Calculated properties

| compound | symmetry | theory | remark | result |
|---|---|---|---|---|
| NiCu3 | Cmme | GGA-PBEsol | - | magnetic moment 0.22 μB/formula unit |
| La3CrPbO8 | Cmcm | PBE+U | another spin order may be lower | total magnetic moment per formula unit 1.00 μ_B |
| VRu4Ga3 | I4/mmm | r²SCAN | - | total spin moment per formula unit 0.00 μB |
| Li7Ge2B3O12 | P-4 | B3LYP | - | net magnetic moment 0.00 μB per formula unit |
| Ba2IrVS6 | P-3m1 | r2SCAN+rVV10 | - | net moment per formula unit 0.00 μB |
| Ba2Ti3VAs4O2 | Cmmm | r²SCAN | - | net moment per formula unit 0.00 μB |
| Mg2NiH4 | I-42m | r2SCAN+rVV10 | - | magnetic moment per formula unit 0.00 μB |
| SrCa3Cu | Pm-3m | r²SCAN | - | magnetic moment 0.01 μB/formula unit |